According to r2SCAN+rVV10, tetragonal Cr3N2 (space group I4/mmm, tetragonal) (non-spin-polarized) has a heat of formation of -0.33 eV/atom.

According to HSE06, tetragonal calcium disilicide has a heat of formation of -0.32 eV/atom. When CaSi2 (R-3m) is measured, the formation enthalpy is -151.04 kJ/mol, or -0.52181 eV/atom.

At the HSE06 level, tetragonal Ti2Au2AlTl (space group P-4m2, tetragonal) shows a heat of formation of -0.25 eV/atom.

At the r2SCAN+rVV10 level, cubic Cd32Te32Cl (space group P-43m, cubic) (non-spin-polarized) shows a heat of formation of -0.50 eV/atom.

According to r2SCAN+D4, hexagonal MoPo2 (space group P63/mmc, hexagonal) has a heat of formation of 0.02 eV/atom.

According to r2SCANh, orthorhombic BiMg2VO6 (space group Pnma, orthorhombic) has a heat of formation of -2.48 eV/atom.

At the r2SCAN level, tetragonal Mg4Ir (space group I4/m, tetragonal) shows a heat of formation of -0.21 eV/atom.

At the r2SCAN level, Fe2Ni7Zn2 (space group P-1) shows a heat of formation of -0.07 eV/atom.

At the r2SCAN+rVV10 level, PbHg3Br8 (space group C2/m) shows a heat of formation of -0.64 eV/atom.

At the r2SCAN level, monoclinic GaRuO4 (space group P2/c, monoclinic) shows a heat of formation of -1.45 eV/atom.

At the r2SCAN level, monoclinic Cu3Ti8S16 (space group C2/m, monoclinic) shows a heat of formation of -1.35 eV/atom.

At the r2SCAN level, tetragonal ordered Zr0.5Ti0.5Pd7 (space group P4/mmm, tetragonal) shows a heat of formation of -0.40 eV/atom.

At the r2SCAN level, Ba3Ni7Al2 (space group R-3m) shows a heat of formation of -0.06 eV/atom.

According to r2SCAN, rhombohedral AlCr2V4N7 (space group R-3m, rhombohedral) (non-spin-polarized) has a heat of formation of -1.02 eV/atom.

According to r2SCAN, Mg3Ti2 (space group R-3m) has a heat of formation of 0.06 eV/atom.

According to revTPSS, orthorhombic Ba2HfOS3 (space group Immm, orthorhombic) (remark: doubtful: it includes the strain energy of another functional's geometry) has a heat of formation of -2.39 eV/atom.